Simulation summary

| crystal | space group | method | n-type DOS effective mass [m0] | effective DOS N_c (T = 300 K) [per cm³] | CB1–CB2 separation within the CBM spin channel [eV] | separation between E_c↑ and E_c↓ [eV] | hole eff. mass [m0] | m_dh* [m0] |
|---|---|---|---|---|---|---|---|---|
| SrMn2P2O8 | P-1 | r2SCAN+U | 0.38 | 5.9e+18 | 0.83 | 0.05 | 44 | 9.1 |